Calculated properties

* CsCl-type CoGa, Si-for-Ga substitution, substituted fraction x = 1/16: SevenNet-l3i5 (machine-learned potential) energy of substitution -0.66 eV
* Ca3Pt2Rh2Ge4 (C2/m), Si-for-Ge substitution (3-fold site), substituted fraction x = 1/12: r2SCAN+SOC (remark: doubtful: it includes the strain energy of another functional's geometry) energy of substitution -0.19 eV